Calculated properties

PBEsol+DMFT gives a (110) slab of Al3Fe2Ru (P4/mmm, no. 123) (6.2 Å film) a γ of 74.22 mJ/(mol K²).
DFT (r2SCAN) predicts that Zn6PtPd2 (C2/c, no. 15) has an E above hull of 13 meV atom⁻¹, a cohesion energy of 2.99 eV per atom, an electronic density of states at the Fermi level N(EF) of 0.22 per eV per atom, a bare electronic specific heat coefficient γ of 4.59 mJ/(mol K²), a crystal density of 10.52 g/cm³ and a formation energy per atom including spin-orbit coupling of -0.456 eV per atom.
DFT (r2SCAN) gives SnInTi2 (P4/mmm, no. 123) an E above hull of 76 meV atom⁻¹, a cohesion energy of 4.02 eV per atom, an electronic density of states at the Fermi level N(EF) of 0.48 per eV per atom, a bare electronic specific heat coefficient γ of 4.48 mJ/(mol K²), a crystal density of 7.08 g/cm³ and a formation energy per atom including spin-orbit coupling of -0.267 eV per atom.
DFT (r2SCAN) gives Al3Pt4Y2Si (P-4m2, no. 115) an E above hull of 28 meV atom⁻¹, a cohesion energy of 5.84 eV per atom, an electronic density of states at the Fermi level N(EF) of 0.33 per eV per atom, a bare electronic specific heat coefficient γ of 7.7 mJ/(mol K²), a crystal density of 9.92 g/cm³ and a formation energy per atom including spin-orbit coupling of -1.184 eV per atom.
r²SCAN+rVV10 gives ordered W0.5Mo0.5Se2 (P-6m2, no. 187) an entropy of lattice vibrations at 50 K of 7.2 J/(mol K), an entropy of lattice vibrations at 100 K of 25.8 J/(mol K), an entropy of lattice vibrations at 200 K of 62.4 J/(mol K), an entropy of lattice vibrations at 298 K of 88.8 J/(mol K), an entropy of lattice vibrations at 600 K of 138.6 J/(mol K) and an entropy of lattice vibrations at 1000 K of 176.4 J/(mol K).
PBEsol+DMFT predicts that RuCo3Ni2Si4 (Pmm2, no. 25) has a γ of 16.08 mJ/(mol K²).
DFT (r2SCAN) predicts that Cu3PdSr2Sb4 (P-4m2, no. 115) has an E above hull of 36 meV atom⁻¹, a cohesion energy of 3.52 eV per atom, an electronic density of states at the Fermi level N(EF) of 0.37 per eV per atom, a bare electronic specific heat coefficient γ of 8.6 mJ/(mol K²), a crystal density of 7.02 g/cm³ and a formation energy per atom including spin-orbit coupling of -0.566 eV per atom.
DFT (r2SCAN) gives Ir4Ho3Ge13 (Pm-3n, no. 223) (remark: 4f levels left out) an E above hull of 59 meV atom⁻¹, an electronic density of states at the Fermi level N(EF) of 0.34 per eV per atom, a bare electronic specific heat coefficient γ of 15.8 mJ/(mol K²), a crystal density of 10.19 g/cm³ and a formation energy per atom including spin-orbit coupling of -0.502 eV per atom.
r²SCAN+rVV10 gives NiSr (R-3m, no. 166) an E above hull of 8 meV atom⁻¹, a cohesion energy of 3.44 eV per atom, an electronic density of states at the Fermi level N(EF) of 0.44 per eV per atom, a bare electronic specific heat coefficient γ of 2.08 mJ/(mol K²) and a crystal density of 4.32 g/cm³.
DFT (r2SCAN) predicts that Zr2TiNi2Pd2As4 (Pm) has an E above hull of 25 meV atom⁻¹, a cohesion energy of 4.94 eV per atom, an electronic density of states at the Fermi level N(EF) of 0.14 per eV per atom, a bare electronic specific heat coefficient γ of 3.5 mJ/(mol K²) and a crystal density of 7.85 g/cm³.
DFT (r2SCAN) predicts that CaAg2GeSi (I4mm) has an E above hull of 12 meV atom⁻¹, a cohesion energy of 3.58 eV per atom, an electronic density of states at the Fermi level N(EF) of 0.26 per eV per atom, a bare electronic specific heat coefficient γ of 3.05 mJ/(mol K²) and a crystal density of 6.01 g/cm³.
PET-OMAD-S (machine-learned potential) predicts that AlCdAsTe (R3m, no. 160) has an entropy at 298.15 K of 150.60 J/(mol K).
PBEsol+DMFT gives Mo3VN4 (P-6m2, no. 187) a γ of 8.456 mJ/(mol K²).
DFT (r2SCAN) gives Ag6Pd (R-3m, no. 166) an E above hull of 36 meV atom⁻¹, a cohesion energy of 3.05 eV per atom, an electronic density of states at the Fermi level N(EF) of 0.24 per eV per atom, a bare electronic specific heat coefficient γ of 3.92 mJ/(mol K²) and a crystal density of 10.51 g/cm³.
DFT (r2SCAN) predicts that Sn3Pd2RhScLa2 (Amm2, no. 38) has an E above hull of 48 meV atom⁻¹, a cohesion energy of 4.84 eV per atom, an electronic density of states at the Fermi level N(EF) of 0.43 per eV per atom, a bare electronic specific heat coefficient γ of 9.00 mJ/(mol K²), a crystal density of 8.19 g/cm³ and a formation energy per atom including spin-orbit coupling of -0.919 eV per atom.
DFT (r2SCAN) gives Ga9Sc2Ca (P4/mmm, no. 123) an E above hull of 71 meV atom⁻¹, a cohesion energy of 3.41 eV per atom, an electronic density of states at the Fermi level N(EF) of 0.43 per eV per atom, a bare electronic specific heat coefficient γ of 12.1 mJ/(mol K²) and a crystal density of 5.89 g/cm³.
DFT (r2SCAN) predicts that MnSbS2 (R-3m) has an E above hull of 144 meV atom⁻¹, a cohesion energy of 3.46 eV per atom, an electronic density of states at the Fermi level N(EF) of 0.47 per eV per atom, a bare electronic specific heat coefficient γ of 4.40 mJ/(mol K²), a crystal density of 4.67 g/cm³ and a formation energy per atom including spin-orbit coupling of -0.541 eV per atom.
DFT (r2SCAN) predicts that CuPd9Ta2 (P4/mmm, no. 123) has an E above hull of 1 meV atom⁻¹, a cohesion energy of 5.11 eV per atom, an electronic density of states at the Fermi level N(EF) of 0.25 per eV per atom, a bare electronic specific heat coefficient γ of 7.2 mJ/(mol K²), a crystal density of 12.84 g/cm³ and a formation energy per atom including spin-orbit coupling of -0.385 eV per atom.
r²SCAN+U predicts that NbTi3Sr4O12 (Im-3m, no. 229) has an E above hull of 4 meV atom⁻¹, an electronic density of states at the Fermi level N(EF) of 0.21 per eV per atom, a bare electronic specific heat coefficient γ of 9.8 mJ/(mol K²) and a crystal density of 5.27 g/cm³.
DFT (r2SCAN) predicts that Mg2CuZn (P4/mmm) has an E above hull of 83 meV atom⁻¹, a cohesion energy of 2.27 eV per atom, an electronic density of states at the Fermi level N(EF) of 0.27 per eV per atom, a bare electronic specific heat coefficient γ of 2.56 mJ/(mol K²) and a crystal density of 4.55 g/cm³.
PBEsol+DMFT predicts that Cr2LuSi2 (I4/mmm, no. 139) has a γ of 40.205 mJ/(mol K²).
DFT (r2SCAN) gives Zn3RhSr4 (Pmm2, no. 25) an E above hull of 25 meV atom⁻¹, a cohesion energy of 2.39 eV per atom, an electronic density of states at the Fermi level N(EF) of 0.60 per eV per atom, a bare electronic specific heat coefficient γ of 11.44 mJ/(mol K²) and a crystal density of 4.53 g/cm³.
PBEsol+DMFT predicts that Cu4Fe3 (R3, no. 146) has a γ of 135.17 mJ/(mol K²).
PBEsol+DMFT gives V5Te2 (I4/mmm) a γ of 25.144 mJ/(mol K²).